First-principles data

Calculations on Cu2NiSnS4 [P1] with r²SCAN yield a distance to the convex hull of 18 meV per atom, a cohesive energy of 3.88 eV/atom, a D(E_F) of 0.10 per eV per atom, a bare Sommerfeld coefficient of 1.92 mJ/(mol K²), a mass density of 4.68 g/cm³ and a formation enthalpy with spin-orbit coupling of -0.434 eV/atom.
Calculations on V₃Si₄C₇ [R3m] (P = 7.5 GPa) with PBEsol+DMFT yield a Sommerfeld parameter γ of 14.76 mJ/(mol K²).
Calculations on Co₃AlO₆ [C2/m] with r²SCAN+U yield a distance to the convex hull of 109 meV per atom, a D(E_F) of 0.13 per eV per atom, a bare Sommerfeld coefficient of 3.0 mJ/(mol K²) and a mass density of 5.12 g/cm³.
Calculations on bcc Nb with PBEsol+DMFT yield a Sommerfeld parameter γ of 3.998 mJ/(mol K²). In the lab, Nb (Im-3m) shows a Sommerfeld coefficient of 7.66 mJ/(mol K²) (bcc).
With r²SCAN, we obtain for Ta14WIr [Cmmm] a distance to the convex hull of 23 meV per atom, a cohesive energy of 8.04 eV/atom, a D(E_F) of 0.88 per eV per atom, a bare Sommerfeld coefficient of 33.1 mJ/(mol K²), a mass density of 17.21 g/cm³ and a formation enthalpy with spin-orbit coupling of -0.137 eV/atom.
With r²SCAN, we obtain for SrBeAs₂ [Fmm2] a distance to the convex hull of 5 meV per atom, a cohesive energy of 3.64 eV/atom, a D(E_F) of 0.008 per eV per atom, a bare Sommerfeld coefficient of 0.08 mJ/(mol K²) and a mass density of 4.86 g/cm³.
With PET-OMAD-S (machine-learned potential), we obtain for CaMg₂Sb₂ [P-3m1] (P = 6 GPa) an absolute entropy at 298.15 K of 163.60 J/(mol K).
Calculations on Bi₂(SeO₃)₃ [P2₁/c] with r²SCAN yield a phonon entropy S_ph(50 K) of 46 J/(mol K), a phonon entropy S_ph(100 K) of 125 J/(mol K), a phonon entropy S_ph(200 K) of 256 J/(mol K), a phonon entropy S_ph(298 K) of 357 J/(mol K), a phonon entropy S_ph(600 K) of 568 J/(mol K) and a phonon entropy S_ph(1000 K) of 738 J/(mol K). In the lab, Bi2(SeO3)3 (phase not stated) shows a standard entropy of 392 J/(mol K) (polycrystal, 298.15 K, decomposition equilibrium).
With PBEsol, we obtain for Mg₃N₂ [P6₃/mmc] an absolute entropy at 298.15 K of 82.10 J/(mol K). When Mg3N2 (Ia-3) is measured, the standard entropy is 87.9 J/(mol K) (298 K).
With PBEsol+DMFT, we obtain for Zr₄NbC₄ [I4/m] a Sommerfeld parameter γ of 14.175 mJ/(mol K²).
Calculations on BaMgAsF [P4/nmm] with r²SCAN yield a molar heat capacity at constant volume at 50 K of 28.0 J/(mol K), a molar heat capacity at constant volume at 100 K of 60.8 J/(mol K), a molar heat capacity at constant volume at 200 K of 86.0 J/(mol K), a molar heat capacity at constant volume at 298 K of 93.2 J/(mol K), a molar heat capacity at constant volume at 600 K of 98.0 J/(mol K) and a molar heat capacity at constant volume at 1000 K of 99.2 J/(mol K).
Calculations on Zr₄CoGe₃ [Pm] with r²SCAN yield a distance to the convex hull of 88 meV per atom, a cohesive energy of 5.62 eV/atom, a D(E_F) of 0.57 per eV per atom, a bare Sommerfeld coefficient of 10.64 mJ/(mol K²) and a mass density of 7.22 g/cm³.
With r²SCAN+rVV10, we obtain for La₃As₂ [R-3m] a distance to the convex hull of 59 meV per atom, a cohesive energy of 5.17 eV/atom, a D(E_F) of 0.33 per eV per atom, a bare Sommerfeld coefficient of 3.85 mJ/(mol K²) and a mass density of 5.70 g/cm³.
With PBEsol+DMFT, we obtain for PdNi₂InSb [P3m1] (+2% (0001) biaxial strain) a Sommerfeld parameter γ of 8.390 mJ/(mol K²).
With PBEsol, we obtain for TiTaN₂ [P-3m1] an absolute entropy at 298.15 K of 72.60 J/(mol K).
With ab initio molecular dynamics (r²SCAN, at a learned potential's melting point), we obtain for Tb2CdGe2 [P4/mbm] an AIMD enthalpy change on melting of 146.5 kJ/mol, a relative volume change upon fusion of 9.3 %, a solid-phase volume V_s at the calculated T_m (AIMD) of 24.14 Å3/atom, a melt density from ab initio molecular dynamics at the calculated melting temperature of 7.24 g/cm³, an average atomic diffusion coefficient in the melt at the calculated melting point (AIMD) of 1.2 10⁻⁵ cm²/s and an electronic density of states at the Fermi energy, N(E_F), in the molten state at the predicted melting temperature (ab initio MD) of 0.54 per eV and atom.
Calculations on Zr₂Cu₂Si₃ [Cmcm] with r²SCAN yield a distance to the convex hull of 46 meV per atom, a cohesive energy of 5.33 eV/atom, a D(E_F) of 0.30 per eV per atom, a bare Sommerfeld coefficient of 4.97 mJ/(mol K²) and a mass density of 6.14 g/cm³.
Calculations on ZrPt7 [I4/mmm] with r²SCAN yield a distance to the convex hull of 29 meV per atom, a cohesive energy of 6.25 eV/atom, a D(E_F) of 0.94 per eV per atom, a bare Sommerfeld coefficient of 17.68 mJ/(mol K²), a mass density of 19.11 g/cm³ and a formation enthalpy with spin-orbit coupling of -0.550 eV/atom.
With r²SCAN, we obtain for Zr₃Ru₄Ga [R-3m] a distance to the convex hull of 0.0 meV per atom, a cohesive energy of 6.32 eV/atom, a D(E_F) of 0.45 per eV per atom, a bare Sommerfeld coefficient of 8.48 mJ/(mol K²) and a mass density of 9.50 g/cm³.
Calculations on MgNiGe [Pnma] with r²SCAN yield an isobaric heat capacity at 300 K of 72.0 J/(mol K), a specific heat c at T = 300 K of 0.463 J/g·K and an electronic heat capacity of 0.9 J/(mol K).
With r²SCAN, harmonic, we obtain for LiPdBi [I4mm] a high-to-low edge ratio of the lowest-lying vibrational band gap at the r2SCAN level (1 if no gap opens) of 2.22, an E_ZPE (r2SCAN) of 27.2 meV per atom and a S_vib(298 K, r2SCAN) of 125.7 J/(mol K).
With r²SCAN, we obtain for TiCo₂Ni [P4/mmm] a distance to the convex hull of 20 meV per atom, a cohesive energy of 4.97 eV/atom, a D(E_F) of 0.53 per eV per atom, a bare Sommerfeld coefficient of 5.00 mJ/(mol K²) and a mass density of 8.06 g/cm³.
With r²SCAN, harmonic, we obtain for L12 TaRh3 [Pm-3m] a high-to-low edge ratio of the lowest-lying vibrational band gap at the r2SCAN level (1 if no gap opens) of 1, an E_ZPE (r2SCAN) of 30.9 meV per atom and a S_vib(298 K, r2SCAN) of 128.8 J/(mol K).
Calculations on Cd₄ZnTe₅ [I-4] with r²SCAN+rVV10, harmonic, at constant volume yield a harmonic heat capacity C_V at 298 K (r2SCAN) of 243 J/(mol K).
With PBEsol+DMFT, we obtain for Co3N [P6322] (-0.5% biaxial strain in the (11-20) plane) a Sommerfeld parameter γ of 40.96 mJ/(mol K²).
With r²SCAN, we obtain for NbMn₂Pd₈ [C2/m] a distance to the convex hull of 53 meV per atom, a cohesive energy of 4.55 eV/atom, a D(E_F) of 0.49 per eV per atom, a bare Sommerfeld coefficient of 12.8 mJ/(mol K²) and a mass density of 10.58 g/cm³.
With PBEsol+DMFT, we obtain for B19 TiAu martensite (-3% (100) biaxial strain) a Sommerfeld parameter γ of 13.236 mJ/(mol K²).
Calculations on Hf₃Co₂PtGe₃ [Amm2] with PBEsol+DMFT yield a Sommerfeld parameter γ of 21.501 mJ/(mol K²).
Calculations on Cr [Pm-3n] with r²SCAN yield a molar heat capacity at constant volume at 50 K of 1.8 J/(mol K), a molar heat capacity at constant volume at 100 K of 9.5 J/(mol K), a molar heat capacity at constant volume at 200 K of 18.9 J/(mol K), a molar heat capacity at constant volume at 298 K of 21.9 J/(mol K), a molar heat capacity at constant volume at 600 K of 24.1 J/(mol K) and a molar heat capacity at constant volume at 1000 K of 24.7 J/(mol K). As measured, Cr (Im-3m) has a heat capacity of 23.9 J/(mol K) (300 K).
With r²SCAN, we obtain for HfNbGe [I4/mmm] a distance to the convex hull of 7 meV per atom, a cohesive energy of 6.25 eV/atom, a D(E_F) of 0.45 per eV per atom, a bare Sommerfeld coefficient of 3.15 mJ/(mol K²), a mass density of 10.44 g/cm³ and a formation enthalpy with spin-orbit coupling of -0.690 eV/atom.
Calculations on a (010) film of Pt₅Ni (thickness of about 12 Å, with substitution of the outermost Pt by Pd) with PBEsol+DMFT yield a Sommerfeld parameter γ of 31.860 mJ/(mol K²).
With PBEsol+DMFT, we obtain for infinite-layer SrCuO₂ (-2.4% (100) biaxial strain) a Sommerfeld parameter γ of 2.844 mJ/(mol K²).